First-principles data

- A-type lanthanum oxide, defect pair of substitutional Y on the La site and an O monovacancy: DFT (r2SCAN) transition level above valence band (+2/+1) 3.19 eV, transition level above valence band (+1/0) 3.53 eV, transition level above valence band (0/-2) 4.30 eV
- monoclinic hafnium oxide in P21/c, defect pair of substitutional S on the O site and the Li interstitial: PBE0 (remark: S_O–Li_i(+5) may not be converged; a level of S_O–Li_i may be missing) transition level above valence band (+5/+3) 1.70 eV
- alpha-Y2TiO5, Y-on-Ti antisite: hybrid DFT (HSE06) transition level above valence band (0/-1) 0.87 eV, transition level below conduction band (0/-1) 4.31 eV
- triclinic NdMoO4Br in P-1, Mo-on-Nd antisite, atomic position 2i: 0.1, 0.36, 0.23: r2SCAN with HSE06 band edges (remark: further charges may be stable; 4f levels left out) transition level above valence band (0/-1) 2.67 eV, transition level below conduction band (0/-1) 0.39 eV
- Bi4Ge3O12 in I-43d, Sn on Bi's site: hybrid DFT (HSE06) transition level above valence band (+1/0) 2.24 eV, transition level below conduction band (+1/0) 2.72 eV, transition level above valence band (0/-1) 2.37 eV, transition level below conduction band (0/-1) 2.59 eV
- YVO4 in Cmcm, Mo on V's site: DD-RSH-CAM (remark: further charges may be stable) transition level above valence band (+1/0) 5.10 eV, transition level below conduction band (+1/0) 1.70 eV, transition level above valence band (0/-1) 6.34 eV, transition level below conduction band (0/-1) 0.47 eV
- SiSe2 in I-42d, N on Se's site: r2SCAN+rVV10 with HSE06 band edges (remark: further charges may be stable) transition level above valence band (0/-1) 0.57 eV, transition level below conduction band (0/-1) 2.71 eV
- monoclinic Zn3Se2S in Cc, S monovacancy: DD-RSH-CAM transition level above valence band (+2/0) 1.71 eV, transition level below conduction band (+2/0) 1.60 eV, transition level above valence band (0/-2) 2.99 eV, transition level below conduction band (0/-2) 0.32 eV
- kappa-alumina, O monovacancy, site 4a: 0.02 0.17 0.14: DD-RSH-CAM transition level above valence band (-1/-2) 8.54 eV, transition level below conduction band (-1/-2) 0.53 eV
- monoclinic YSbSe3 in P21/m, Se monovacancy, reduced coordinates (0.42, 0.25, 0.34), position 2e: DD-RSH-CAM (remark: further charges may be stable) transition level above valence band (+2/0) 0.88 eV, transition level below conduction band (+2/0) 0.58 eV, transition level above valence band (0/-1) 1.16 eV, transition level below conduction band (0/-1) 0.29 eV
- monoclinic CaIn2F8 in C2/m, F monovacancy, atomic position 4i: 0.19, 0, 0.81: DD-RSH-CAM transition level above valence band (+1/0) 8.76 eV, transition level below conduction band (+1/0) 2.32 eV, transition level above valence band (0/-1) 8.95 eV, transition level below conduction band (0/-1) 2.13 eV
- Y2(CN2)3 in C2/m, Ca on Y's site: r2SCAN with HSE06 band edges (remark: further charges may be stable) transition level above valence band (0/-1) 0.91 eV, transition level below conduction band (0/-1) 2.66 eV
- 4H-silicon carbide, defect pair of substitutional Ga on the Si site and substitutional Sc on the Si site: DFT (r2SCAN) transition level above valence band (0/-1) 0.11 eV, transition level above valence band (-1/-2) 0.93 eV
- orthorhombic WMoS4 in Cmm2, substitutional Ni on the W site: r2SCAN+rVV10 with HSE06 band edges transition level above valence band (+1/0) 0.14 eV, transition level below conduction band (+1/0) 1.40 eV, transition level above valence band (0/-1) 0.55 eV, transition level below conduction band (0/-1) 0.99 eV, transition level above valence band (-1/-2) 1.08 eV, transition level below conduction band (-1/-2) 0.46 eV
- HfAs2O7 in P21/c, As on Hf's site: r2SCAN with HSE06 band edges transition level above valence band (+1/-1) 3.30 eV, transition level below conduction band (+1/-1) 2.95 eV
- zinc silicate-III in Pnma, O monovacancy, Wyckoff 4c, x = 0.39, y = 0.25, z = 0.86: hybrid DFT (HSE06) (remark: further charges may be stable) transition level above valence band (+2/0) 2.23 eV, transition level below conduction band (+2/0) 2.47 eV